Calculated properties

La2ScAlO6 (space group C2/m)
functional: DFT (PBEsol)
formation energy from the elements: -3.49 eV/atom

Ca2Cu4GeSi (space group P-3m1)
functional: DFT (r2SCAN)
imaginary part of the interband dielectric function at 3 eV: 8.6
imaginary part of the interband dielectric function at 5 eV: 5.8

monoclinic Ag$_{2}$CdS$_{3}$SeSn (space group Cm)
functional: r2SCAN+rVV10 and r2SCAN
remark: signs depend on the cell's orientation
d31 coefficient: 6.6 pC/N
d32 coefficient: -7.1 pC/N
d33 coefficient: -0.3 pC/N
d35 coefficient: 1.5 pC/N

monoclinic N$_{3}$Ti$_{4}$ (space group C2/m)
functional: DFT (r2SCAN)
small-sphere absorption in water over the 400–700 nm range: 18 μm²/μm³
small-sphere absorption in water over the 700–1350 nm range: 5.1 μm²/μm³

orthorhombic BaMgP$_{2}$Sr (space group Cmc2$_{1}$), 300 K
functional: r2SCAN+rVV10
cubic anharmonic force as a percentage of the harmonic force at classical thermal displacements: 17
4ph percentage of the scattering rate of heat-carrying modes: 4
percentage of lattice thermal conductivity from wave-like tunnelling: 3

NbAsO4 (space group Pna21)
functional: DFT (r2SCAN)
E$_{g}$ (r2SCAN, no SOC): 3.27 eV

monoclinic CsO$_{8}$PdS$_{2}$ (space group C2/m)
functional: hybrid DFT (HSE06)
theoretical smallest valence-to-conduction band separation at the same k-point: 2.22 eV

triclinic C$_{15}$H$_{13}$N$_{5}$O (space group P$\bar{1}$)
functional: r2SCAN+rVV10
CBM effective mass: 12.00 mₑ

monoclinic Mn$_{2}$S$_{6}$Te (space group C2/m)
functional: r2SCAN+rVV10
average volume per atom: 20.7 Å3/atom

orthorhombic MgSe$_{2}$Zn(010) (space group Pmn2$_{1}$), top layer ZnSe, then ZnSe, from the bulk band edges
functional: hybrid DFT (HSE06)
surface electron affinity: 3.69 eV

orthorhombic Ca$_{2}$In$_{2}$O$_{5}$ (space group Ima2)
functional: r2SCAN with spin–orbit coupling
intrinsic Seebeck coefficient at 900 K with DOS scattering: -788 μV/K

rhombohedral La$_{2}$MnO$_{12}$Ra$_{2}$W$_{2}$ (space group R$\bar{3}$m)
functional: r2SCAN+U
formation energy from the elements: -2.94 eV/atom